When PbCd₃S₄ (space group Cm) is calculated with HSE06, the shortest distance from Cd to its first shell of neighbours is 2.505 Å and the longest distance from Cd to its first shell of neighbours is 2.691 Å.